Formula; Space group; Theory; Remark; Result
Ag2Cu2TeO6; C2/m, No. 12; DFT (PBEsol); -; total magnetization per formula unit 0.00 μ_B
Ta3B4; Immm, No. 71; DFT (r2SCAN); -; net moment per formula unit 0.00 μB
Rh3CoAl4; P4/mmm, No. 123; LDA (VWN); -; magnetic moment 0.00 μB/formula unit
TbH2O2Cl; P2_1/m, No. 11; hybrid DFT (HSE06); not the ground state; total spin moment 6.0 μB/formula unit
OH2Br2Cl2; Cm; optB86b-vdW; -; magnetic moment 0.00 μB per formula unit
Cd2(OH)2ClF; Pmc21; r²SCAN+rVV10; -; net moment per formula unit 0.00 μB
Zr2VMo; Fm-3m, No. 225; BEEF-vdW; not the ground state; total spin moment 3.02 μB/formula unit
KLiGaH5; R3, No. 146; DFT (PBE); -; total spin moment per formula unit 0.00 μB
BaCu2Se2; I4/mmm, No. 139; r²SCANh; -; magnetic moment per formula unit 0.00 μB
Ni2Be3Si; P3m1, No. 156; DFT (r2SCAN); -; net magnetic moment 0.00 μB per formula unit
KPd4S8; P-1; DFT (r2SCAN); -; net moment 0.00 μB/formula unit
Ca2ZnAsN; P2_1/m, No. 11; r²SCAN+rVV10; -; total spin moment 0.00 μB per formula unit
VIr; Pm-3m, No. 221; TM; -; total magnetization per formula unit 1.70 μ_B
PbNb2CCl2; P-3m1, No. 164; r²SCAN+rVV10; -; net magnetisation 0.00 μB per formula unit
Na2ZnGeS4; C2, No. 5; DFT (PBEsol); -; net magnetic moment 0.00 μB per formula unit
VOBr2; Immm, No. 71; HSE06+D3(BJ); other calculations of this phase find no net moment; magnetic moment 1.0 μB per formula unit